Computed values

P63mc MoN(10-10) on Pnma Cr3C2(001) was studied in r2SCAN+rVV10, where its work of separation equals 6.02 J/m², its shortest distance across equals 2.02 Å and its contact potential equals 0.08 eV.

Within r2SCAN+rVV10, Cr(110) deposited on SrHfO3(001) (remark: this method failed a lab check: a work of adhesion's change between two substrates) is found to have a work of separation of 2.01 J/m², a work of adhesion (at most twice the metal's surface energy) of 2.01 J/m² and a contact angle of 111 degrees.

Within r2SCAN+rVV10, cubic Ir(110) deposited on cubic BeS(110) (remark: this method failed a lab check: work of separation) is found to have a work of separation of 2.08 J/m².

Within r2SCAN+rVV10, cubic HfPdSn(110) deposited on orthorhombic PtO2(010) is found to have a work of separation of 4.04 J/m², a shortest distance across of 2.02 Å and an interface dipole of -2.73 eV.